Task: estimate the MACE-MPA-0 (machine-learned potential) result for 4H-copper.
Answer: cell volume 48.19 Å³ and number of atoms in the cell 4

Task: estimate the r²SCAN result for Mg4PdAu2 [R-3m].
Answer: cell volume (hexagonal axes) 390.3 Å³ and number of atoms in the cell 21